| Compound | Symmetry | Theory | Remark | Bulk modulus divided by modulus of rigidity | Speed of longitudinal sound waves [km s⁻¹] | Shear sound velocity [km s⁻¹] | Average sound velocity [km s⁻¹] | Debye temperature [K] | κph,min [W/(m·K)] |
|---|---|---|---|---|---|---|---|---|---|
| LaBi3V4O16 | C222, #21 | r²SCAN | - | 3.34 | 5.39 | 2.49 | 2.81 | 343 | 0.97 |
| MnNbS4 | P2/m | r²SCAN+rVV10 | metallic, and in good metals electrons carry most of the heat | 1.82 | 3.96 | 2.23 | 2.48 | 273 | 0.64 |
| La2CoTi3O10 | I-4m2, #119 | r²SCAN+U | - | 2.06 | 6.87 | 3.73 | 4.16 | 535 | 1.5 |
| Sc6Pd5Au | Cmmm | r²SCAN | metallic, and in good metals electrons carry most of the heat | 3.09 | 4.75 | 2.26 | 2.54 | 288 | 0.75 |
| Sc6RhIn2 | P-62m, #189 | r²SCAN | metallic, and in good metals electrons carry most of the heat | 2.02 | 4.98 | 2.72 | 3.04 | 320 | 0.73 |
| C9H10BrNO4S | P-1, #2 | r²SCAN+rVV10 | - | 2.79 | 3.13 | 1.54 | 1.73 | 236 | 0.72 |
| MgPd6Al | P4/mmm, #123 | r²SCAN | metallic, and in good metals electrons carry most of the heat | 4.12 | 4.70 | 2.01 | 2.28 | 276 | 0.80 |
| BaMgInGa2 | I-4m2, #119 | r²SCAN | metallic, and in good metals electrons carry most of the heat | 1.24 | 4.18 | 2.61 | 2.87 | 291 | 0.61 |
| NiV3(PO4)4 | Pm, #6 | r²SCAN+U | - | 1.25 | 6.23 | 3.88 | 4.28 | 568 | 1.5 |
| TaCo2B3 | Pnma, #62 | r²SCAN | metallic, and in good metals electrons carry most of the heat | 1.50 | 7.26 | 4.31 | 4.78 | 688 | 2.1 |
| Cu4SbP10 | R3m, #160 | r²SCAN | metallic, and in good metals electrons carry most of the heat | 1.56 | 6.02 | 3.54 | 3.93 | 446 | 1.1 |
| La2MgPd3Si4 | P-4m2, #115 | r²SCAN | metallic, and in good metals electrons carry most of the heat | 2.01 | 5.38 | 2.94 | 3.28 | 366 | 0.88 |
| ScZr3Fe8 | R3m, #160 | r²SCAN | metallic, and in good metals electrons carry most of the heat | 1.62 | 5.82 | 3.38 | 3.76 | 455 | 1.2 |
| MgRuRhGe | F-43m | r²SCAN | metallic, and in good metals electrons carry most of the heat | 1.94 | 5.97 | 3.30 | 3.67 | 457 | 1.2 |
| Ca14LaMg | P4/mmm, #123 | r²SCAN | metallic, and in good metals electrons carry most of the heat | 1.77 | 4.22 | 2.39 | 2.66 | 229 | 0.42 |
| KF·4H2O | P21/c, #14 | r²SCAN+rVV10 | - | 3.71 | 4.52 | 2.01 | 2.27 | 312 | 1.0 |